Computed values

trigonal Cd3 Mg1 S4 in P3m1 / PBEsol+D3(BJ) / mean atomic volume 23.8 A^3/atom
orthorhombic Au1 P1 Rb1 in Cmce / r2SCAN+rVV10 / electron density-of-states effective mass 1.2 mₑ / effective conduction band density of states (300 K) 3.4e+19 per cm³ / energy offset of the second conduction band from the first 0.12 eV / hole effective mass m<sub>p</sub>* 0.74 mₑ / density-of-states mass m<sub>d</sub>* for holes 3.8 mₑ / N<sub>V</sub> (300 K) 1.9e+20 per cm³
orthorhombic Pd1 Si2 in Cmce / r2SCAN meta-GGA / λ at the reflectance dip 700 nm / reflectivity at the dip wavelength 48 %
rhombohedral Er1 K1 O2 in R-3m, potassium on the erbium site / r2SCAN with HSE06 band edges (remark: further charges may be stable; 4f levels left out) / (−1/−2) charge transition level above the VBM 1.78 eV / (−1/−2) charge transition level below the CBM 3.86 eV
Na on SiGe(110) / r2SCAN meta-GGA / areal energy density of the interface 0.27 J m⁻²
hexagonal beryllium selenide (BeSe) in P6<sub>3</sub>mc / r2SCAN+rVV10 / mean atomic volume 17.1 A^3/atom
orthorhombic P2 Ru1 V1 in Pmc2<sub>1</sub> / r2SCAN meta-GGA / V 3d orbital occupancy per atom 4.0 / barycentre of the filled part of the V 3d band referenced to the Fermi energy -2.27 eV / Ru 4d orbital occupancy per atom 7.3 / barycentre of the filled part of the Ru 4d band referenced to the Fermi energy -3.33 eV / P 3p orbital occupancy per atom 3.5 / barycentre of the filled part of the P 3p band referenced to the Fermi energy -4.72 eV
monoclinic Ag2 Ba6 Ni1 in P2<sub>1</sub>/c / r2SCAN meta-GGA / enthalpy of formation -0.10 eV/atom
orthorhombic scandium(III) sulfide (Sc<sub>2</sub>S<sub>3</sub>) in Fddd / r2SCAN meta-GGA / orientation-averaged linear expansion coefficient α(300 K) 10.8 10⁻⁶/K / mean coefficient of linear thermal expansion from 300 to 1000 K 11.6 10⁻⁶/K / fully quasi-harmonic thermal expansion coefficient at room temperature 11.2 10⁻⁶/K / average Gruneisen parameter at room temperature 1.12 / thermal pressure slope α<sub>V</sub>·K<sub>T</sub> at room temperature 1.9 MPa/K / ΔV<sub>ZP</sub>/V<sub>static</sub> 0.59 % of volume
La8Ag2Al in C2/m / r2SCAN meta-GGA / single-crystal elastic constant C11 56.3 GPa / single-crystal elastic constant C12 20.6 GPa / single-crystal elastic constant C13 32.6 GPa / single-crystal elastic constant C22 52.3 GPa / single-crystal elastic constant C23 29.0 GPa / single-crystal elastic constant C33 48.7 GPa
amorphous SiO2/largely crystalline HfO2 with an oxide layer of 50% Nb and 50% Zr / r2SCAN with HSE06's opening (remark: a learned potential made the glass) / computed VBM-to-CBM gap of the slab 4.399 eV
In<sub>x</sub>Al<sub>1−x</sub>P (x = 0.125)/Al<sub>x</sub>Ga<sub>1−x</sub>P (x = 0.125), pseudomorphic on GaP(001) / HSE06 + spin-orbit coupling / band offset CBM(second layer) − CBM(first layer) 0.479 eV / band offset VBM(first layer) − VBM(second layer) -0.342 eV / computed band gap E<sub>g</sub> of the first layer 2.093 eV / computed band gap E<sub>g</sub> of the second layer 2.230 eV
orthorhombic La1 O1 S1 in Cmce / r2SCAN meta-GGA / percentage lattice strain Δa/a at 1% volume dilatation 0.42 / percent change in lattice parameter b per 1% change in volume 0.29 / per cent change in c-axis length for a unit-cell volume change of 1 per cent 0.29
V5O12 in C2 / r2SCAN+U / average V Bader charge 2.32 e / average O Bader charge -0.96 e
CaInF5 in C2/c, holes / HSE06 + spin-orbit coupling / S (300 K, doping 1e+18 cm⁻³) 724 μV K⁻¹ / S (300 K, doping 1e+19 cm⁻³) 526 μV K⁻¹ / S (300 K, doping 1e+20 cm⁻³) 329 μV K⁻¹
tetragonal Cd1 Sn1 Te4 Tl2 in I-42m / r2SCAN + spin-orbit coupling (remark: The undoped crystal's own electrons and holes change the coefficient by 10 μV/K or more up to 10¹⁸ per cm³ at 600 K and up to 10¹⁹ at 900 K, and the second set's often at heavier doping and lower temperature too. Those values, of which some even have their sign reversed, hang on the gap, and on giving electrons and holes the same relaxation time. r2SCAN usually makes a gap too narrow. HSE06 gives these bands a gap of 0.68 eV) / intrinsic carrier concentration at room temperature 9e+14 per cm³ / intrinsic carrier concentration at 600 K 3.3e+17 per cm³ / intrinsic carrier concentration at 900 K 3.5e+18 per cm³
Zr3TiO8 in P21 / HSE06 hybrid DFT / computed E<sub>g</sub> (direct) 4.03 eV
tetragonal Au1 La3 N3 in P4/mmm / vdW-DF2 / enthalpy of formation -1.29 eV/atom
orthorhombic Bi6 Cu3 I1 S10 in Pnma / optB86b-vdW / enthalpy of formation -0.37 eV/atom
CsCl-type nickel monoaluminide / PET-OMAD-S (machine-learned potential) (remark: without LO-TO splitting) / top zone-centre optical mode 297 cm^-1
orthorhombic Ba1 Mg1 Si1 in Pnma, at 300 K / r2SCAN meta-GGA / lattice contribution to the thermal conductivity along a within one grain of size 100 nm 1.6 W m-1 K-1 / phonon thermal conductivity in the b direction inside one 100 nm grain 2.1 W m-1 K-1 / c-axis lattice thermal conductivity of a single 100 nm grain 1.3 W m-1 K-1
tetragonal Ag4 Bi1 F10 in I4/m / r2SCAN meta-GGA / computed E<sub>gap</sub> 0.00 eV
Hf3ZrS8 in P2/m / HSE12 / computed lowest direct bandgap 1.598 eV
tetragonal Au4 Cu1 Mg3 in P4/mmm / r2SCAN meta-GGA / average Mg Bader charge 1.63 e / average Cu Bader charge 0.29 e / average Au Bader charge -1.29 e